Simulation summary

Formula  Space group  Method  Result
La$_{2}$TiWS$_{6}$  P$\bar{1}$  r²SCAN+rVV10  conventional cell volume 835.6 Å³; number of formula units Z 4; volume per atom 20.89 Å³
Mg2ZnHg9S6Te6  Cm  PET-OMAD-S (machine-learned potential)  cell volume V 1388 Å³; number of formula units Z 2
BaAuIn$_{3}$  Fmm2  PET-OMAD-S (machine-learned potential)  unit cell volume (20 atoms) 539.9 Å³; volume per atom 27.00 Å³
SrAl$_{2}$PbO$_{6}$  P4/mmm  PET-OMAD-S (machine-learned potential)  conventional cell volume 107.5 Å³; number of atoms in the cell 10
KLiCdH$_{4}$  P6$_{3}$  r2SCAN meta-GGA  unit-cell volume 224.4 Å³; number of atoms in the cell 14; volume per atom 16.03 Å³
TaVSiGe  Pmm2  BLYP  unit-cell volume (Z = 2) 129.6 Å³
Sn$_{4}$ZnTe$_{5}$  I4  r2SCAN meta-GGA  unit-cell volume (Z = 2) 622.2 Å³
TlBiS2  R-3m  PET-OMAD-S (machine-learned potential)  volume of the unit cell (hexagonal axes, Z = 3) 312.6 Å³
B$_{5}$P$_{2}$As$_{2}$Sb  Imm2  DFT (PBEsol)  unit cell volume 271.1 Å³; number of formula units Z 2
CuInTeS  P1  HSE06 hybrid DFT  unit cell volume (Z = 4) 411.7 Å³
Zr$_{2}$V$_{2}$CN$_{3}$  Pm  PET-MAD-S 1.6 (machine-learned potential)  conventional cell volume 84.76 Å³; number of atoms in the cell 8
Pd5TlSe  P4/mmm  MACE-MPA-0 (machine-learned potential)  volume of the conventional unit cell 121.8 Å³; number of atoms in the cell 7
Mg$_{4}$As$_{2}$O$_{9}$  P$\bar{3}$c1  PET-OMAD-S (machine-learned potential)  cell volume V (Z = 2) 299.5 Å³; volume per atom 9.983 Å³
HoNiPb$_{5}$  Pmm2  r2SCAN meta-GGA  unit cell volume 2087 Å³; number of atoms in the cell 77
CuNb$_{2}$F$_{14}$  C2  r²SCAN+rVV10  volume of the conventional unit cell (Z = 2) 490.6 Å³
Y$_{3}$Zn$_{2}$Ga  P4/mmm  r2SCAN meta-GGA  unit cell volume 136.1 Å³; number of atoms in the cell 6; volume per atom 22.69 Å³